r2SCAN run on stannite Cu₂HgSnS₄ finished: bulk over shear modulus = 2.89, longitudinal sound speed = 4.31 km/s, transverse sound speed = 2.10 km/s, mean sound speed = 2.36 km/s, Debye temperature = 253 K, minimum lattice thermal conductivity = 0.62 W/(m K)
HSE06 run on Ba₂Sn [Pnma, orthorhombic] finished: calculated least direct gap = 0.37 eV
r²SCAN+rVV10 with HSE06 band edges run on stibioclaudetite (SbAsO₃), N-for-O substitution, site 4e at 0.35 0.64 0.45, in the growth that favours it most (remark: further charges may be stable) finished: formation energy with Fermi level at valence band top (charge +3) = 1.74 eV, formation energy with Fermi level at valence band top (charge +2) = 2.21 eV, formation energy with Fermi level at valence band top (charge +1) = 2.67 eV, formation energy with Fermi level at valence band top (charge 0) = 3.25 eV, formation energy with Fermi level at valence band top (charge -1) = 4.55 eV
HSE06+D3 run on TiSeS₄ [P2/m, monoclinic] finished: calculated smallest direct gap = 1.091 eV, median energy of the optical transitions = 3.388 eV